{"compound": "ZnMg2N2", "space_group": "I4/mmm, #139", "system": "under 8 GPa pressure", "method": "r²SCAN", "change in volume [%]": -5.712}